DFT results

Cr₂Ti₄Ge₅ (space group No. 72); r2SCAN; density of states at the Fermi level: 0.59 per eV per atom
Pt5Ga (space group Cmmm); r2SCAN; density of states at the Fermi level: 0.88 per eV per atom
SnAl₃In₂Sr₅ (space group No. 187); r2SCAN; density of states at the Fermi level: 0.39 per eV per atom
AlInBa₂ (space group No. 38); r2SCAN; density of states at the Fermi level: 0.89 per eV per atom
Al₂Mg₅ (space group No. 12); r2SCAN; density of states at the Fermi level: 0.36 per eV per atom
MgCuAu2 (space group Fm-3m); r2SCAN; density of states at the Fermi level: 0.27 per eV per atom
Rh₄SrSi₄ (space group No. 137); r2SCAN; density of states at the Fermi level: 0.43 per eV per atom
FePd15Sn4 (space group P4/mmm); r2SCAN; density of states at the Fermi level: 0.39 per eV per atom
Nb₃Ta₃Ti (space group No. 11); r2SCAN; density of states at the Fermi level: 1.46 per eV per atom
Ba6Sb3O2 (space group I4/mmm); r²SCAN+rVV10; density of states at the Fermi level: 0.57 per eV per atom
CuLa₂N (space group No. 63); r2SCAN; density of states at the Fermi level: 0.67 per eV per atom
CuPt₁₂Ni₆ (space group No. 148); r2SCAN; density of states at the Fermi level: 1.04 per eV per atom
La2NiAu (space group Pmn21); r2SCAN; density of states at the Fermi level: 0.89 per eV per atom
Ga₅Mo (space group No. 182); r2SCAN; density of states at the Fermi level: 0.14 per eV per atom
Pt₃ZnO₈ (space group No. 166); r²SCAN+rVV10; density of states at the Fermi level: 0.26 per eV per atom
PdIrScY (space group No. 216); r2SCAN; density of states at the Fermi level: 0.46 per eV per atom
In₂MnSe₂S₂ (space group No. 160); r²SCAN+rVV10; density of states at the Fermi level: 0.033 per eV per atom
Rh₆CaGe₃Si (space group No. 187); r2SCAN; density of states at the Fermi level: 0.40 per eV per atom
Zr4RhIr (space group I422); r2SCAN; density of states at the Fermi level: 1.13 per eV per atom
Ga₂RuNi (space group No. 225); r2SCAN; density of states at the Fermi level: 0.44 per eV per atom
AlAuRh₂ (space group No. 123); r2SCAN; density of states at the Fermi level: 0.67 per eV per atom
Y2CuAu4Al3 (space group P-4m2); r2SCAN; density of states at the Fermi level: 0.53 per eV per atom
RhV₈ (space group No. 139); r2SCAN; density of states at the Fermi level: 1.14 per eV per atom
Zr3Co7Ni2 (space group R-3m); r2SCAN; density of states at the Fermi level: 0.55 per eV per atom
Al₁₅Ir₇Ti₈ (space group No. 44); r2SCAN; density of states at the Fermi level: 0.53 per eV per atom
AlFePu (space group No. 12); r2SCAN; density of states at the Fermi level: 0.71 per eV per atom
LaY2Pt (space group Cmcm); r2SCAN; density of states at the Fermi level: 0.89 per eV per atom
Zr4RhIr2 (space group R-3m); r2SCAN; density of states at the Fermi level: 0.71 per eV per atom
LaY2Mg3 (space group P4/mmm); r2SCAN; density of states at the Fermi level: 1.27 per eV per atom
La2Au4GeBi (space group P-3m1); r2SCAN; density of states at the Fermi level: 0.40 per eV per atom
AlFe₂B₂ (space group No. 127); r2SCAN; density of states at the Fermi level: 0.10 per eV per atom
Sc6Sb3AsSe2 (space group C2/m); r2SCAN; density of states at the Fermi level: 0.36 per eV per atom